Calculated properties

r²SCAN gives tetragonal Y2MgNi4Sn3 [P-4m2, tetragonal] a wavelength of the dip in reflectivity of 480 nm and a reflectance at the dip minimum of 36 %.
r²SCAN predicts that tetragonal SrNi2P2 [P4/nmm, tetragonal] has a wavelength of the dip in reflectivity of 430 nm and a reflectance at the dip minimum of 27 %.